| Crystal | Symmetry | Theory | Result |
|---|---|---|---|
| In5NP4 | #160 | HISS | unit cell volume (hexagonal axes, 30 atoms) 691.3 Å³ |
| CHf4N5Zr2 | #8 | DFT-PBEsol | unit cell volume (Z = 2) 279.5 Å³; volume per atom 11.65 Å³ |